Simulation summary

[r²SCAN] orthorhombic NiGa3 [Pnma]: unscreened Drude plasma energy = 5.80 eV, lowest principal unscreened plasma frequency = 5.48 eV, energy of the lowest plasmon mode = 14.93 eV, plasmonic figure of merit −ε′/ε″ at 633 nm = 0.18, opaque-surface solar absorptance α_sol = 34 %, luminous transmittance of a 10 nm thick film = 14 %
[r²SCAN] CaCu6Sn2 [P4/mmm]: unscreened Drude plasma energy = 5.61 eV, lowest principal unscreened plasma frequency = 5.25 eV, energy of the lowest plasmon mode = 13.07 eV, plasmonic figure of merit −ε′/ε″ at 633 nm = 0.55, opaque-surface solar absorptance α_sol = 34 %, luminous transmittance of a 10 nm thick film = 29 %
[r²SCAN] orthorhombic Ba2Rh3Ir2B4 [Fmmm]: unscreened Drude plasma energy = 3.00 eV, lowest principal unscreened plasma frequency = 2.64 eV, energy of the lowest plasmon mode = 13.10 eV, opaque-surface solar absorptance α_sol = 52 %, luminous transmittance of a 10 nm thick film = 29 %, hyperbolic bandwidth = 0.00 eV
[r²SCAN] tetragonal NiIrGa2 [P4/mmm]: unscreened Drude plasma energy = 5.31 eV, lowest principal unscreened plasma frequency = 5.10 eV, energy of the lowest plasmon mode = 20.40 eV, plasmonic figure of merit −ε′/ε″ at 633 nm = 0.10, opaque-surface solar absorptance α_sol = 43 %, luminous transmittance of a 10 nm thick film = 35 %
[r²SCAN] orthorhombic Ir6Zn5Ga [Immm]: unscreened Drude plasma energy = 7.18 eV, lowest principal unscreened plasma frequency = 6.96 eV, energy of the lowest plasmon mode = 20.13 eV, plasmonic figure of merit −ε′/ε″ at 633 nm = 0.06, opaque-surface solar absorptance α_sol = 34 %, luminous transmittance of a 10 nm thick film = 41 %
[r²SCAN] hexagonal BaSn3 [P6_3/mmc]: unscreened Drude plasma energy = 5.25 eV, lowest principal unscreened plasma frequency = 2.67 eV, energy of the lowest plasmon mode = 11.26 eV, opaque-surface solar absorptance α_sol = 40 %, luminous transmittance of a 10 nm thick film = 22 %, hyperbolic bandwidth = 0.55 eV
[r²SCAN] hexagonal HoAuIn [P-62m]: unscreened Drude plasma energy = 3.47 eV, lowest principal unscreened plasma frequency = 1.75 eV, energy of the lowest plasmon mode = 12.66 eV, opaque-surface solar absorptance α_sol = 42 %, luminous transmittance of a 10 nm thick film = 23 %, hyperbolic bandwidth = 0.31 eV
[r²SCAN] orthorhombic Ca6Ag5Ga [Cmmm]: unscreened Drude plasma energy = 4.51 eV, lowest principal unscreened plasma frequency = 4.04 eV, energy of the lowest plasmon mode = 7.08 eV, plasmonic figure of merit −ε′/ε″ at 633 nm = 1.3, opaque-surface solar absorptance α_sol = 29 %, luminous transmittance of a 10 nm thick film = 54 %